First-principles data

1. potassium phosphide (K3P) (P6_3/mmc, no. 194): r2SCAN+rVV10 ab-plane effective electron mass 0.23 m_e, electron effective mass along [001] 0.17 m_e
2. FrCe(SO4)2 (P-3): r2SCAN+U ab-plane effective electron mass 29 m_e
3. strontium lanthanum aluminum sulfide (SrLaAlS4) (P2_1/m, no. 11): r2SCAN electron m* at 11° relative to the c axis 0.53 m_e, electron effective mass along b 0.71 m_e, electron mass in a direction 11° away from the perpendicular to the b–c plane 0.86 m_e
4. ordered Mg0.5Cd0.5Br2 (R-3m, no. 166): r2SCAN+rVV10 ab-plane effective electron mass 0.33 m_e, electron effective mass along [001] 0.49 m_e
5. lead oxide (Pb3O5) (Cmce, no. 64): r2SCAN electron effective mass along [001] 1.0 m_e, me* along a 1.4 m_e
6. strontium tin phosphide (Sr14Sn3P12) (R3, no. 146): r2SCAN+rVV10 ab-plane effective electron mass 2.8 m_e, electron effective mass along [001] 1.5 m_e
7. As2Cs2PtS6 (P-3, no. 147): r2SCAN+rVV10 ab-plane effective electron mass 0.68 m_e, electron effective mass along [001] 3.1 m_e
8. trigonal silver fulminate (AgCNO) (R-3): r2SCAN ab-plane effective electron mass 3.1 m_e, electron effective mass along [001] 1.1 m_e
9. N2O3 (P212121): r2SCAN+rVV10 electron effective mass along b 10 m_e, electron effective mass along [001] 14 m_e, me* along a 17 m_e
10. H2KNaS2 (C2/m, no. 12): r2SCAN+rVV10 electron effective mass along b 0.36 m_e, electron effective mass at 6° from [10−1] 0.38 m_e, electron effective mass at 16° from [101] 0.40 m_e
11. La2ScAlS6 (P21/c): r2SCAN electron effective mass at 2° from c* 0.90 m_e, electron effective mass along b 1.2 m_e, me* at 2° from a 2.0 m_e
12. C12H21NO2 (Cc, no. 9): r2SCAN+rVV10 electron effective mass along b 1.8 m_e, electron effective mass at 10° from [101] 3.2 m_e, me* at 21° from a 7.5 m_e
13. As2Br6Cl3K3 (P-3m1, no. 164): r2SCAN+rVV10 ab-plane effective electron mass 0.32 m_e, electron effective mass along [001] 0.47 m_e
14. Br2CoH2 (C2/m, no. 12): r2SCAN+U+rVV10 me* along a 9.0 m_e, electron effective mass along b 9.0 m_e
15. Ba4As2Te (I41/amd): r2SCAN+rVV10 ab-plane effective electron mass 0.29 m_e, electron effective mass along [001] 0.50 m_e
16. barium osmium nitride (Ba2OsN4) (P2_1/m, no. 11): r2SCAN electron effective mass along b 0.89 m_e, electron m* at 3° relative to the c axis 1.3 m_e, electron mass in a direction 3° away from the perpendicular to the b–c plane 3.9 m_e
17. cesium rubidium protactinium bromide (CsRbPaBr6) (P-31c, no. 163): r2SCAN+rVV10 electron effective mass along [001] 42 m_e
18. Br7SV3 (Cm, no. 8): r2SCAN+U+rVV10 electron effective mass along b 7.7 m_e, me* along a 7.8 m_e, electron effective mass along [001] 25 m_e
19. Ca11InP9 (Iba2): r2SCAN electron effective mass along b 0.97 m_e, electron effective mass along [001] 1.4 m_e, me* along a 23 m_e
20. BaCuPuTe3 (Cmcm): r2SCAN+rVV10 electron effective mass along [001] 2.3 m_e, me* along a 9.3 m_e
21. lanthanum bismuth telluride (LaBi3Te6) (P2_1/m, no. 11): r2SCAN+rVV10 me* at 17° from a 0.27 m_e, electron effective mass along b 1.2 m_e, electron effective mass at 17° from c* 1.2 m_e
22. scandium plutonium iodide (Sc2PuI6) (C2/m, no. 12): r2SCAN+rVV10 electron effective mass along b 1.9 m_e, me* at 5° from a 39 m_e
23. rubidium sodium uranium sulfide (Rb3NaU3S8) (R-3m, no. 166): r2SCAN+rVV10 ab-plane effective electron mass 2.9 m_e
24. MgAl6O10 (Cm): r2SCAN electron effective mass along b 0.41 m_e, me* along a 0.41 m_e, electron effective mass perpendicular to the ab plane 1.4 m_e